Simulation summary

scandium thiophosphate [P1̄]
functional: r2SCAN+rVV10 and r2SCAN
mean longitudinal polar phonon: 41 meV

Cd₄BeSe₅ [I4̄]
functional: r2SCAN+rVV10 and r2SCAN
mean longitudinal polar phonon: 27 meV

NaBaBi [P6̄2m]
functional: r2SCAN+rVV10 and r2SCAN
mean longitudinal polar phonon: 14 meV

TlLuS₂ [R3̄m]
functional: r²SCAN
mean longitudinal polar phonon: 27 meV

LiBaAs [P-6m2]
functional: r2SCAN+rVV10 and r2SCAN
mean longitudinal polar phonon: 21 meV

ordered Mg₀.₅Zn₀.₅Te [R3m]
functional: r2SCAN+rVV10 and r2SCAN
mean longitudinal polar phonon: 29 meV

silicon ditelluride [I4̄2d]
functional: r2SCAN+rVV10 and r2SCAN
mean longitudinal polar phonon: 25 meV

Mg2SnO4 [P4122]
functional: r²SCAN
mean longitudinal polar phonon: 80 meV

Ga₂TiO₅ [P2₁]
functional: r²SCAN
mean longitudinal polar phonon: 75 meV